Calculated properties

We ran r2SCAN on MgAgCl3 (space group R-3) and found that its unit cell volume (hexagonal axes, Z = 6) is 666.0 Å³.
We ran r2SCAN on LiNi2AlO6 (space group C2/m) and found that its volume of the conventional unit cell (Z = 2) is 197.4 Å³.
We ran r2SCAN+rVV10 on C₁₀H₈N₄O₃S (space group P2₁) and found that its volume of the unit cell (Z = 2) is 524.2 Å³ and its volume per atom is 10.08 Å³.
When TiSiC2 (space group P63mc) is calculated with PBEsol, the cell volume (8 atoms) is 92.35 Å³ and the volume per atom is 11.54 Å³.
When MgTaZn (space group P4/nmm) is calculated with MACE-MPA-0 (machine-learned potential), the volume of the conventional unit cell is 106.1 Å³, the number of formula units Z is 2 and the volume per atom is 17.69 Å³.
We ran r2SCAN on Cr₃Na₃S₈Sn (space group R3̄m) and found that its unit cell volume (hexagonal axes) is 875.7 Å³ and its number of atoms in the cell is 45.
When TiOBr2 (space group P4/mmm) is calculated with PET-OMat-S (machine-learned potential), the unit-cell volume (4 atoms) is 100.2 Å³.
We ran r2SCAN on Y4Ir7Ga6 (space group Im-3m) and found that its cell volume is 585.5 Å³ and its number of atoms in the cell is 34.